First-principles data

With r2SCAN+U and HSE06, we obtain for MnZnO<sub>2</sub> [Pna2<sub>1</sub>] (remark: signs depend on the cell's orientation) a d<sub>15</sub> of 14.9 pC/N, a d<sub>24</sub> of 14.7 pC/N, a d<sub>31</sub> of 7.1 pC/N, a d<sub>32</sub> of 8.4 pC/N and a d<sub>33</sub> of -15.2 pC/N.

With r2SCAN, we obtain for MoCa<sub>3</sub>N<sub>4</sub> [Pmn2<sub>1</sub>] (remark: signs depend on the cell's orientation) a d<sub>15</sub> of 3.8 pC/N, a d<sub>24</sub> of 3.8 pC/N, a d<sub>31</sub> of 13.4 pC/N, a d<sub>32</sub> of 10.1 pC/N and a d<sub>33</sub> of -36.3 pC/N.

Calculations on nickel(II) stannate [R3c] with r2SCAN+U and HSE06 (remark: signs depend on the cell's orientation) yield a d<sub>15</sub> of 2.2 pC/N, a d<sub>22</sub> of 0.7 pC/N, a d<sub>31</sub> of 0.7 pC/N and a d<sub>33</sub> of -2.5 pC/N.

With r2SCAN, we obtain for BiCa<sub>4</sub>PO [I4mm] (remark: signs depend on the cell's orientation) a d<sub>15</sub> of -2.2 pC/N, a d<sub>31</sub> of -1.5 pC/N and a d<sub>33</sub> of 6.7 pC/N.

With r2SCAN, we obtain for half-Heusler IrNbGe [F-43m] (remark: signs depend on the cell's orientation) a d<sub>14</sub> of -1.3 pC/N.

With r2SCAN, we obtain for Cs<sub>3</sub>B<sub>6</sub>H<sub>12</sub>S<sub>4</sub>Br [P6<sub>3</sub>mc] (remark: signs depend on the cell's orientation) a d<sub>15</sub> of -4.0 pC/N, a d<sub>31</sub> of -3.5 pC/N and a d<sub>33</sub> of 8.3 pC/N.

Calculations on CdAg<sub>2</sub>GeS<sub>4</sub> [Pna2<sub>1</sub>] with r2SCAN (remark: signs depend on the cell's orientation) yield a d<sub>15</sub> of 15.7 pC/N, a d<sub>24</sub> of 13.8 pC/N, a d<sub>31</sub> of 6.0 pC/N, a d<sub>32</sub> of 4.3 pC/N and a d<sub>33</sub> of -9.1 pC/N.

With r2SCAN, we obtain for C40 chromium disilicide (remark: signs depend on the cell's orientation) a d<sub>14</sub> of -1.6 pC/N.

With r2SCAN+rVV10 and r2SCAN, we obtain for Cd<sub>3</sub>Se<sub>2</sub>S [Cc] (remark: signs depend on the cell's orientation) a d<sub>31</sub> of 3.3 pC/N, a d<sub>32</sub> of 3.3 pC/N, a d<sub>33</sub> of -6.7 pC/N and a d<sub>35</sub> of -0.1 pC/N.

With r2SCAN and HSE06, we obtain for silver iron disulfide [I-42d] (remark: signs depend on the cell's orientation) a d<sub>14</sub> of 8.7 pC/N and a d<sub>36</sub> of 6.3 pC/N.

With r2SCAN+rVV10 and r2SCAN, we obtain for stannite SnCdAg<sub>2</sub>S<sub>4</sub> (remark: signs depend on the cell's orientation) a d<sub>14</sub> of -21.4 pC/N and a d<sub>36</sub> of -13.5 pC/N.

With r2SCAN, we obtain for Re<sub>3</sub>Ba<sub>5</sub>O<sub>15</sub>Cl [P6<sub>3</sub>cm] (remark: signs depend on the cell's orientation) a d<sub>15</sub> of -10.2 pC/N, a d<sub>31</sub> of 3.2 pC/N and a d<sub>33</sub> of -6.8 pC/N.

With r2SCAN+U and HSE06, we obtain for InGeWO<sub>6</sub> [P4<sub>2</sub>nm] (remark: signs depend on the cell's orientation) a d<sub>15</sub> of 4.4 pC/N, a d<sub>31</sub> of 0.5 pC/N and a d<sub>33</sub> of -1.3 pC/N.

With r2SCAN, we obtain for magnesium gallium oxide [R3m] (remark: signs depend on the cell's orientation) a d<sub>15</sub> of 0.8 pC/N, a d<sub>22</sub> of -1.3 pC/N, a d<sub>31</sub> of 0.4 pC/N and a d<sub>33</sub> of -1.3 pC/N.

Calculations on ordered Mg<sub>0.5</sub>Cd<sub>0.5</sub>S [P-4m2] with r2SCAN (remark: signs depend on the cell's orientation) yield a d<sub>15</sub> of 10.4 pC/N and a d<sub>31</sub> of 5.7 pC/N.